{"compound": "Fr2O", "space_group": "#166", "method": "DD-RSH-CAM", "calculated band gap by DD-RSH-CAM [eV]": 2.66}